Simulation summary

AlIn2Y (P4/mmm) was studied in HSE12s (remark: doubtful), where its density of states within about 0.2 eV of the Fermi level equals 0.463 states/eV per atom and its mean Fermi velocity equals 5.503 10⁵ m/s.

Within OFR2, NiTi2Zr (P4/mmm) is found to have a density of states within about 0.2 eV of the Fermi level of 0.954 states/eV per atom and a mean Fermi velocity of 2.713 10⁵ m/s.

Within LDA, Hf2Mg2Ti (110) (I4/mmm) (t_film = 6.4 Å) is found to have a density of states within about 0.2 eV of the Fermi level of 1.293 states/eV per atom.

Within SOGGA, Hf6N5 (110) (C2/m) (t_film = 4.6 Å) is found to have a density of states within about 0.2 eV of the Fermi level of 0.605 states/eV per atom.

C3Hf2Mo2N (Pmmm) was studied in LDA, where its density of states within about 0.2 eV of the Fermi level equals 0.340 states/eV per atom.

Within GGA-PBEsol, Co4PdSc5 (P4/mmm) (biaxially strained by -3% in the (001) plane) is found to have a density of states within about 0.2 eV of the Fermi level of 0.385 states/eV per atom and a mean in-plane stress, positive in tension of -7.078 GPa.

Within GGA-PBEsol, Cr3Se2Te2 (C2/m) is found to have a density of states within about 0.2 eV of the Fermi level of 0.499 states/eV per atom, a spin polarisation near the Fermi level of 79.23 %, a shear modulus (Hill average) of 27.83 GPa, a Young's modulus (Hill average) of 70.53 GPa, a largest spin moment on one atom of 3.411 μB and a Poisson's ratio (Hill average) of 0.267.

Within HSE, Al3SnZn2 (P4/mmm) is found to have a density of states within about 0.2 eV of the Fermi level of 0.320 states/eV per atom.